Calculated properties

We ran r2SCAN on BaLaAlSiO6 [F-43m, no. 216] and found that its unit cell volume is 436.4 Å³, its number of atoms in the cell is 40 and its volume per atom is 10.91 Å³.
When Pd2AgGa [I4/mmm, no. 139] is calculated with r2SCAN, the unit cell volume is 121.3 Å³, the number of formula units Z is 2 and the volume per atom is 15.17 Å³.
We ran r²SCAN+rVV10 on RbNbTeO6 [Imma, no. 74] and found that its unit cell volume is 541.1 Å³ and its number of atoms in the cell is 36.
When WIn2SbO8 [Cmmm, no. 65] is calculated with PBEsol, the unit cell volume (Z = 2) is 298.4 Å³.
When high quartz (silicon(IV) oxide) is calculated with rev-vdW-DF2, the unit cell volume (Z = 3) is 124.3 Å³ and the volume per atom is 13.81 Å³.
We ran AFQMC on rock-salt magnesium selenide [Fm-3m, no. 225] and found that its unit cell volume (Z = 4) is 161.8 Å³ and its volume per atom is 20.22 Å³.
We ran HSEsol on TlGaTe2 [I4/mcm] and found that its unit cell volume (Z = 4) is 477.6 Å³ and its volume per atom is 29.85 Å³.
We ran r2SCAN on SrTiNiAs2 [I-4m2, no. 119] and found that its unit cell volume (Z = 2) is 203.1 Å³.